Simulation summary

Compound	Space group	Functional	Result
BaLa3Cu20Au4	Pm	DFT-PBEsol	unit cell volume 429.8 Å³; number of formula units Z 1; volume per atom 15.35 Å³
Sc2Ir5Sb	Pbam	DFT-r2SCAN	unit cell volume 252.2 Å³; number of formula units Z 2; volume per atom 15.76 Å³
Br3Cl3Hf2	Amm2	r2SCAN+rVV10	unit cell volume 450.4 Å³; number of formula units Z 2
In2GaAlSeS5	P1	DFT-PBE	unit cell volume 210.0 Å³; number of formula units Z 1; volume per atom 21.00 Å³